Computed values

Formula  Space group  Case  Method  Remark  Result  experiment
MoV₂Ti  Fm3̄m  -  PBEsol  -  bulk modulus K 193 GPa  -
ordered Zn₀.₂Cd₀.₈Se₀.₂Te₀.₈  Imm2  -  PBEsol  -  calculated Eg^dir 0.575 eV  -
Ru₂ZnO₆  P321  -  r2SCAN  -  first-neighbor distance r(Ru–O) 1.91 Å; first-neighbor distance r(Zn–O) 2.02 Å  -
SnSbP  Cm  -  r2SCAN+rVV10  -  ρ × λ (worst axis) 64.6 ×10⁻¹⁶ Ω m²  -
AgRbS₃  C2/c  -  r2SCAN+rVV10  -  heat of formation -0.50 eV atom⁻¹  -
Fe₂ZnLaO₆  Pm  -  r2SCAN+U  -  Fe 3d electron count per atom (filled states) 5.6; occupied Fe 3d band center relative to the valence band maximum -5.69 eV; O 2p electron count per atom (filled states) 5.0; occupied O 2p band center relative to the valence band maximum -2.73 eV  -
ZnNdAsO  P4/nmm  -  HSE06  -  intrinsic Seebeck coefficient at 900 K -180 uV/K  -
F-43m YPtSb(110) on Fm-3m NaI(100)  -  -  r2SCAN+rVV10 with HSE06 band edges  -  valence band offset Ev(film) − Ev(substrate) 3.77 eV; conduction band offset Ec(film) − Ec(substrate) -0.0517 eV  -
monoclinic WO3  P21/c  +1.5% biaxial strain in the (010) plane  DD-RSH-CAM+SOC  -  calculated electronic band gap 3.21 eV  unstrained WO3 (P21/c): band gap = 2.7 eV (indirect)
InCo₆Y₁₂  Im3̄  -  r2SCAN  -  heat of formation -0.15 eV atom⁻¹  -
Sn₂Ag₂Y  P4/nmm  -  r2SCAN  -  mean atoms-in-molecules (AIM) charge on Y 1.71 e; mean atoms-in-molecules (AIM) charge on Ag -0.55 e; mean atoms-in-molecules (AIM) charge on Sn -0.30 e  -
cubic LaSb(100)/rhombohedral PdCoO₂(011̄2)  -  -  r2SCAN+rVV10  -  ideal work of separation (W_sep) 1.63 J/m2; shortest nearest-neighbor distance across the interface 2.19 Å; V_CPD -1.19 eV  -
KBPO₄F  Cc  -  r2SCAN  -  highest longitudinal piezoelectric constant e 0.16 C/m2; maximum longitudinal piezoelectric strain coefficient 3.0 pC/N; max. shear d coefficient 3.9 pC/N; absolute value of the hydrostatic piezoelectric modulus dh 3.3 pC/N; largest longitudinal piezoelectric voltage constant 74.5 mV m/N; max. coupling kt² 1.3 %  -
2H-SnS2  P-3m1  -3% biaxial strain in the (0001) plane  DD-r2SCANH  -  calculated electronic band gap 2.51 eV  SnS2 (P-3m1): band gap = 2.28 eV (single crystal, p-type, halogen-free vapor transport, 5% excess sulfur)
Ti-terminated PbTiO₃(100)/Cu(001) interface  -  -  r2SCAN+rVV10  this method failed a lab check: a work of adhesion's change between two substrates  separation work 1.27 J/m2; Wad (capped at 2γ_metal) 1.27 J/m2; wetting angle 112 deg  -
Cr₄CuTlSe₈  F4̄3m  -  r2SCAN  -  magnetization 0.46 T  -